First-principles data

Task: estimate the MS2 result for CoPS<sub>3</sub> (C2/m).
Answer: volume of the unit cell (20 atoms) 382.0 Å³

Task: estimate the PET-MAD-S 1.6 (machine-learned potential) result for CdHgPF (P-6m2).
Answer: volume of the unit cell 84.90 Å³, number of formula units Z 1 and volume per atom 21.22 Å³

Task: estimate the r²SCAN result for MnVCrWO<sub>8</sub> (Cmm2).
Answer: volume of the unit cell (Z = 2) 249.2 Å³

Q: What does HSE06 give for the Mg-Y-Sc-In compound MgYScIn (F-43m)?
A: The volume of the unit cell is 390.0 Å³ and the number of formula units Z is 4.

Task: estimate the r²SCAN result for palladium hydride (Pd<sub>3</sub>H<sub>2</sub>) (R-3c).
Answer: volume of the unit cell (hexagonal axes) 302.7 Å³, number of formula units Z 6 and volume per atom 10.09 Å³

Q: What does PBE+D3(BJ) give for Sc<sub>2</sub>TeSe (P3m1)?
A: The volume of the unit cell is 286.3 Å³ and the number of formula units Z is 3.

Task: estimate the r²SCAN+rVV10 result for GeSe (Cmcm).
Answer: volume of the unit cell (Z = 4) 209.9 Å³ and volume per atom 26.24 Å³

Q: What does r²SCAN give for BaTb2MgO5 (Pnma)?
A: The volume of the unit cell (Z = 4) is 502.6 Å³.

Task: estimate the r²SCAN+rVV10 result for the Pt-Al compound Pt<sub>2</sub>Al<sub>3</sub> (P-3m1).
Answer: volume of the unit cell 79.15 Å³ and number of formula units Z 1

Task: estimate the GGA-PBEsol result for magnesium cadmium zinc telluride (MgCd<sub>2</sub>ZnTe<sub>4</sub>) (Cm).
Answer: volume of the unit cell 517.8 Å³ and number of atoms in the cell 16

Q: What does r²SCAN+U give for Zn2FeScO5 (P3m1)?
A: The volume of the unit cell is 208.1 Å³ and the number of formula units Z is 2.

Q: What does GGA-PBEsol give for AgGa2AsS2 (F222)?
A: The volume of the unit cell is 519.0 Å³ and the number of atoms in the cell is 24.

Q: What does r²SCAN give for the Ca-Mg-Ag compound Ca<sub>2</sub>Mg<sub>3</sub>Ag (P6<sub>3</sub>/mmc)?
A: The volume of the unit cell (Z = 2) is 311.6 Å³.

Task: estimate the HSEsol result for hexagonal ReB<sub>2</sub> (P6<sub>3</sub>/mmc).
Answer: volume of the unit cell 53.16 Å³, number of atoms in the cell 6 and volume per atom 8.860 Å³

Task: estimate the HSE06 result for Y<sub>2</sub>Zr<sub>2</sub>O<sub>7</sub> pyrochlore.
Answer: volume of the unit cell 1148 Å³, number of formula units Z 8 and volume per atom 13.04 Å³

Task: estimate the PET-OMat-S (machine-learned potential) result for Sn<sub>3</sub>CGe<sub>2</sub> (P3m1).
Answer: volume of the unit cell (6 atoms) 151.9 Å³